Computed values

Task: estimate the r²SCAN result for Fe3GeV2 (P63/mmc).
Answer: electrons per atom (filled shells, Ge 4p) 3.4 and band centre from the Fermi level (filled shells, Ge 4p) -4.23 eV

Task: estimate the r²SCAN result for BaPdPtSn2 (P4/nmm).
Answer: electrons per atom (filled shells, Ba 5p) 6.0, band centre from the Fermi level (filled shells, Ba 5p) -13.44 eV, electrons per atom (filled shells, Pd 4d) 9.4, band centre from the Fermi level (filled shells, Pd 4d) -3.10 eV, electrons per atom (filled shells, Pt 5d) 9.1 and band centre from the Fermi level (filled shells, Pt 5d) -3.32 eV

Task: estimate the r²SCAN+rVV10 result for C14H13N3O7Zn (P-1).
Answer: electrons per atom (filled shells, C 2p) 2.7, band centre from the valence band top (filled shells, C 2p) -5.16 eV, electrons per atom (filled shells, O 2p) 4.7 and band centre from the valence band top (filled shells, O 2p) -4.08 eV

Q: What does r²SCAN give for CsGdO12P4 (P21/c)?
A: The electrons per atom (filled shells, P 3p) is 1.1, the band centre from the valence band top (filled shells, P 3p) is -5.42 eV, the electrons per atom (filled shells, O 2p) is 5.0 and the band centre from the valence band top (filled shells, O 2p) is -2.65 eV.

Q: What does r²SCAN give for CsO4PaRb2 (C2/m)?
A: The electrons per atom (filled shells, Cs 5p) is 5.9, the band centre from the valence band top (filled shells, Cs 5p) is -7.70 eV, the electrons per atom (filled shells, Rb 4p) is 5.9, the band centre from the valence band top (filled shells, Rb 4p) is -10.49 eV, the electrons per atom (filled shells, Pa 6d) is 1.7 and the band centre from the valence band top (filled shells, Pa 6d) is -2.39 eV.

Q: What does r²SCAN give for InIrO4 (P2/c)?
A: The electrons per atom (filled shells, In 5s) is 0.5, the band centre from the Fermi level (filled shells, In 5s) is -6.26 eV, the electrons per atom (filled shells, In 5p) is 0.7, the band centre from the Fermi level (filled shells, In 5p) is -4.97 eV, the electrons per atom (filled shells, Ir 5d) is 6.4 and the band centre from the Fermi level (filled shells, Ir 5d) is -4.31 eV.

Task: estimate the r²SCAN result for Ag3Ge3P6Sn2 (I-43m).
Answer: electrons per atom (filled shells, Ge 4s) 1.3, band centre from the valence band top (filled shells, Ge 4s) -10.68 eV, electrons per atom (filled shells, Ge 4p) 2.4, electrons per atom (filled shells, P 3p) 3.7 and band centre from the valence band top (filled shells, P 3p) -4.16 eV

Task: estimate the r²SCAN result for AgCuLa2O2S2 (P-4m2).
Answer: electrons per atom (filled shells, Ag 4d) 9.8, band centre from the valence band top (filled shells, Ag 4d) -4.08 eV, electrons per atom (filled shells, La 5d) 1.3, band centre from the valence band top (filled shells, La 5d) -3.52 eV, electrons per atom (filled shells, La 4f) 0.2 and band centre from the valence band top (filled shells, La 4f) -2.60 eV

Q: What does r²SCAN+U give for MgCoTeO6 (P-31c)?
A: The electrons per atom (filled shells, O 2p) is 5.0 and the band centre from the valence band top (filled shells, O 2p) is -2.70 eV.

Q: What does r²SCAN give for Ba2NiPt4Sb3 (P-4m2)?
A: The electrons per atom (filled shells, Ba 5p) is 6.0, the band centre from the Fermi level (filled shells, Ba 5p) is -13.35 eV, the electrons per atom (filled shells, Ni 3d) is 8.8, the band centre from the Fermi level (filled shells, Ni 3d) is -1.90 eV, the electrons per atom (filled shells, Pt 5d) is 9.2 and the band centre from the Fermi level (filled shells, Pt 5d) is -3.33 eV.

Task: estimate the r²SCAN+rVV10 result for C10H10CdCl2N2 (P21/c).
Answer: electrons per atom (filled shells, C 2p) 2.9, band centre from the valence band top (filled shells, C 2p) -4.57 eV, electrons per atom (filled shells, Cl 3p) 5.7 and band centre from the valence band top (filled shells, Cl 3p) -1.09 eV

Task: estimate the r²SCAN result for La4Ag3Sn (I4/mmm).
Answer: electrons per atom (filled shells, Sn 5s) 1.4, band centre from the Fermi level (filled shells, Sn 5s) -7.27 eV, electrons per atom (filled shells, Sn 5p) 2.9 and band centre from the Fermi level (filled shells, Sn 5p) -1.78 eV

Q: What does r²SCAN+rVV10 give for C18H8BrCl2F3N4 (P-1)?
A: The electrons per atom (filled shells, Br 4p) is 5.0, the band centre from the valence band top (filled shells, Br 4p) is -2.34 eV, the electrons per atom (filled shells, Cl 3p) is 5.0, the band centre from the valence band top (filled shells, Cl 3p) is -3.40 eV, the electrons per atom (filled shells, F 2p) is 5.2 and the band centre from the valence band top (filled shells, F 2p) is -6.10 eV.

Task: estimate the r²SCAN result for B4NiY (Cmmm).
Answer: electrons per atom (filled shells, Y 4d) 2.0, band centre from the Fermi level (filled shells, Y 4d) -4.33 eV, electrons per atom (filled shells, Ni 3d) 8.6, band centre from the Fermi level (filled shells, Ni 3d) -2.82 eV, electrons per atom (filled shells, B 2p) 2.5 and band centre from the Fermi level (filled shells, B 2p) -4.63 eV

Q: What does r²SCAN give for Fe4Mn (I4/m)?
A: The electrons per atom (filled shells, Mn 3d) is 5.7, the band centre from the Fermi level (filled shells, Mn 3d) is -2.02 eV, the electrons per atom (filled shells, Fe 3d) is 6.8 and the band centre from the Fermi level (filled shells, Fe 3d) is -2.31 eV.

Q: What does r²SCAN give for B2Na2O10TeYb2 (P21/c)?
A: The electrons per atom (filled shells, Te 5s) is 0.7, the band centre from the valence band top (filled shells, Te 5s) is -9.82 eV, the electrons per atom (filled shells, Te 5p) is 1.3, the band centre from the valence band top (filled shells, Te 5p) is -5.81 eV, the electrons per atom (filled shells, O 2p) is 5.0 and the band centre from the valence band top (filled shells, O 2p) is -2.67 eV.